Simulation summary

Task: estimate the r²SCAN+rVV10 result for K2Cu2MnTe4 in C2/m.
Answer: density of states at the Fermi level with spin-orbit coupling 0.49 per eV per atom

Task: estimate the r²SCAN+rVV10 result for K2YPaS4 in P2/m.
Answer: density of states at the Fermi level with spin-orbit coupling 0.30 per eV per atom

Q: What does r²SCAN give for TaVMn2 in P4/mmm?
A: The density of states at the Fermi level with spin-orbit coupling is 0.23 per eV per atom and the spin-orbit-corrected cohesive energy E_coh is 4.75 eV per atom.

Q: What does r²SCAN give for Zr4RhIr2 in R-3m?
A: The density of states at the Fermi level with spin-orbit coupling is 0.73 per eV per atom and the spin-orbit-corrected cohesive energy E_coh is 6.57 eV per atom.